Simulation summary

Y$_4$AgGa$_3$ (space group P4/mmm, #123); r2SCAN; energy above the ground-state hull: 69 meV per atom; atomization energy per atom: 4.07 eV/atom; D(E$_F$): 0.51 per eV per atom; γ$_{band}$: 9.52 mJ/(mol K²); ρ: 6.05 g/cm³
Y5AgAu2 (space group I4/mcm); r2SCAN; energy above the ground-state hull: 65 meV per atom; atomization energy per atom: 4.34 eV/atom; D(E$_F$): 0.91 per eV per atom; γ$_{band}$: 17.12 mJ/(mol K²); ρ: 7.48 g/cm³; formation energy with SOC: -0.576 eV/atom
SrGaP (space group Pnma); r2SCAN; energy above the ground-state hull: 13 meV per atom; atomization energy per atom: 3.62 eV/atom; D(E$_F$): 0.03 per eV per atom; γ$_{band}$: 0.24 mJ/(mol K²); ρ: 4.29 g/cm³
NdOs$_2$ Laves phase; r2SCAN (remark: 4f levels left out); energy above the ground-state hull: 0.0 meV per atom; D(E$_F$): 0.98 per eV per atom; γ$_{band}$: 6.90 mJ/(mol K²); ρ: 15.51 g/cm³; formation energy with SOC: -0.176 eV/atom
Cu4InAl (space group F-43m); r2SCAN; energy above the ground-state hull: 81 meV per atom; atomization energy per atom: 3.67 eV/atom; D(E$_F$): 0.22 per eV per atom; γ$_{band}$: 3.12 mJ/(mol K²); ρ: 8.01 g/cm³
Ni5CoSe8 (space group F-43m); r2SCAN; energy above the ground-state hull: 13 meV per atom; atomization energy per atom: 3.80 eV/atom; D(E$_F$): 0.41 per eV per atom; γ$_{band}$: 13.6 mJ/(mol K²); ρ: 6.54 g/cm³
Ag6MgF12 (space group R-3); r2SCAN; energy above the ground-state hull: 25 meV per atom; atomization energy per atom: 3.22 eV/atom; D(E$_F$): 0.34 per eV per atom; γ$_{band}$: 15.0 mJ/(mol K²); ρ: 5.58 g/cm³
Rb2ZnU2S6 (space group C2/m); r²SCAN+rVV10; energy above the ground-state hull: 99 meV per atom; atomization energy per atom: 4.58 eV/atom; D(E$_F$): 0.17 per eV per atom; γ$_{band}$: 4.3 mJ/(mol K²); ρ: 4.76 g/cm³; formation energy with SOC: -1.515 eV/atom
RhPt$_9$Sn$_2$ (space group P4/mmm, #123); r2SCAN; energy above the ground-state hull: 46 meV per atom; atomization energy per atom: 5.48 eV/atom; D(E$_F$): 0.90 per eV per atom; γ$_{band}$: 25.4 mJ/(mol K²); ρ: 18.24 g/cm³; formation energy with SOC: -0.198 eV/atom
VCoNi$_6$ (space group Amm2, #38); r2SCAN; energy above the ground-state hull: 52 meV per atom; atomization energy per atom: 4.73 eV/atom; D(E$_F$): 0.88 per eV per atom; γ$_{band}$: 16.64 mJ/(mol K²); ρ: 8.92 g/cm³
ZnNiTe (space group R3m); r²SCAN+rVV10; energy above the ground-state hull: 72 meV per atom; atomization energy per atom: 3.32 eV/atom; D(E$_F$): 0.56 per eV per atom; γ$_{band}$: 3.93 mJ/(mol K²); ρ: 7.24 g/cm³; formation energy with SOC: -0.281 eV/atom
ScNiP (space group P2$_1$/m, #11); r2SCAN; energy above the ground-state hull: 10 meV per atom; atomization energy per atom: 5.29 eV/atom; D(E$_F$): 0.18 per eV per atom; γ$_{band}$: 1.29 mJ/(mol K²); ρ: 5.40 g/cm³
CaFe$_4$As$_{12}$ (space group Im-3, #204); r2SCAN; energy above the ground-state hull: 3 meV per atom; atomization energy per atom: 3.50 eV/atom; D(E$_F$): 0.34 per eV per atom; γ$_{band}$: 13.4 mJ/(mol K²); ρ: 6.72 g/cm³
Mg4Co7Sb6 (space group Im-3m); r2SCAN; energy above the ground-state hull: 190 meV per atom; atomization energy per atom: 3.30 eV/atom; D(E$_F$): 0.24 per eV per atom; γ$_{band}$: 9.7 mJ/(mol K²); ρ: 7.37 g/cm³; formation energy with SOC: -0.048 eV/atom
ErCuPb (space group P6$_3$mc, #186); r2SCAN (remark: 4f levels left out); energy above the ground-state hull: 29 meV per atom; D(E$_F$): 0.12 per eV per atom; γ$_{band}$: 0.84 mJ/(mol K²); ρ: 11.13 g/cm³; formation energy with SOC: -0.496 eV/atom
Ag$_5$InSn (space group C2/c, #15); r2SCAN; energy above the ground-state hull: 42 meV per atom; atomization energy per atom: 2.85 eV/atom; D(E$_F$): 0.27 per eV per atom; γ$_{band}$: 4.41 mJ/(mol K²); ρ: 9.54 g/cm³; formation energy with SOC: 0.008 eV/atom
Hf$_2$Be$_{17}$ (space group P6$_3$/mmc, #194); r2SCAN; energy above the ground-state hull: 0.0 meV per atom; atomization energy per atom: 4.31 eV/atom; D(E$_F$): 0.13 per eV per atom; γ$_{band}$: 6.1 mJ/(mol K²); ρ: 4.83 g/cm³; formation energy with SOC: -0.243 eV/atom; vs experimental value: Hf2Be17 (phase not stated): density 4.763 g/cm³ (X-ray density)
Cs$_3$Ce$_2$ThTe$_6$ (space group C2/m, #12); r²SCAN+rVV10; energy above the ground-state hull: 6 meV per atom; atomization energy per atom: 4.29 eV/atom; D(E$_F$): 0.76 per eV per atom; γ$_{band}$: 21.4 mJ/(mol K²); ρ: 5.58 g/cm³; formation energy with SOC: -1.580 eV/atom
Sr$_2$MgIr$_2$ (space group C2/c, #15); r2SCAN; energy above the ground-state hull: 62 meV per atom; atomization energy per atom: 4.19 eV/atom; D(E$_F$): 0.54 per eV per atom; γ$_{band}$: 6.35 mJ/(mol K²); ρ: 7.98 g/cm³; formation energy with SOC: -0.267 eV/atom
La$_2$ScIr$_4$Sb$_3$ (space group P-4m2, #115); r2SCAN; energy above the ground-state hull: 95 meV per atom; atomization energy per atom: 5.67 eV/atom; D(E$_F$): 0.53 per eV per atom; γ$_{band}$: 12.4 mJ/(mol K²); ρ: 11.24 g/cm³; formation energy with SOC: -0.847 eV/atom
TiMn$_2$As$_4$ (space group C2/m, #12); r2SCAN; energy above the ground-state hull: 99 meV per atom; atomization energy per atom: 3.70 eV/atom; D(E$_F$): 0.42 per eV per atom; γ$_{band}$: 6.86 mJ/(mol K²); ρ: 5.85 g/cm³
Ni$_3$Ge (space group I4/mmm, #139); r2SCAN; energy above the ground-state hull: 44 meV per atom; atomization energy per atom: 4.66 eV/atom; D(E$_F$): 0.54 per eV per atom; γ$_{band}$: 5.04 mJ/(mol K²); ρ: 9.35 g/cm³
Sc$_3$Co$_2$Ni (space group P4/mmm, #123); r2SCAN; energy above the ground-state hull: 0.0 meV per atom; atomization energy per atom: 4.73 eV/atom; D(E$_F$): 0.36 per eV per atom; γ$_{band}$: 5.16 mJ/(mol K²); ρ: 5.54 g/cm³
Ba$_3$Bi$_4$O$_{12}$ (space group Im-3m, #229); r2SCAN; energy above the ground-state hull: 21 meV per atom; atomization energy per atom: 4.34 eV/atom; D(E$_F$): 0.08 per eV per atom; γ$_{band}$: 3.6 mJ/(mol K²); ρ: 7.63 g/cm³; formation energy with SOC: -1.637 eV/atom